DFT results

At the DFT (r2SCAN) level, intermetallic TiAuIn (space group F-43m) shows an electrons per atom (filled shells, In 5p) of 2.6 and a band centre from the valence band top (filled shells, In 5p) of -2.35 eV.
At the HSE06 + spin-orbit coupling level, electrons in GaSnSbO6 (space group P-31c) shows a highest power factor over relaxation time (300 K) of 2.0 ×10¹⁰ W/(m K² s), a highest power factor over relaxation time (600 K) of 5.5 ×10¹⁰ W/(m K² s) and a highest power factor over relaxation time (900 K) of 9.8 ×10¹⁰ W/(m K² s).
At the DFT (r2SCAN) level, Zr2RuPtSb2 (zirconium ruthenium platinum antimonide) (space group I-42d) shows an energy above hull of 0.0 meV/atom, a cohesive energy of 5.77 eV/atom, a density of 9.41 g/cm³ and a formation energy with spin-orbit coupling of -1.018 eV/atom.
According to hybrid DFT (HSE06), TiAgZn2 (space group Fm-3m) has a lowest optical phonon at the zone centre (negative if imaginary) of 144.4 cm⁻¹.
At the DFT (r2SCAN) level, intermetallic MnAuGa (space group P-6m2) (remark: metallic, and in good metals electrons carry most of the heat) shows a bulk over shear modulus of 3.04, a longitudinal sound speed of 3.71 km/s, a transverse sound speed of 1.77 km/s, a mean sound speed of 1.99 km/s, a Debye temperature of 233 K and a minimum lattice thermal conductivity of 0.62 W/(m K).
According to DFT (r2SCAN), intermetallic FeIr7 (space group Fm-3m) (remark: not the ground state) has a volume of 14.1 Å³ per atom.
At the MS-PBEl level, SrCO3 (space group R3m) shows a computed band gap of 5.00 eV.
At the DFT (r2SCAN) level, the point defect Si_B in BN (space group F-43m) shows a metastable transition level above valence band (+1/0) of 5.07 eV and a metastable transition level above valence band (0/-1) of 5.12 eV.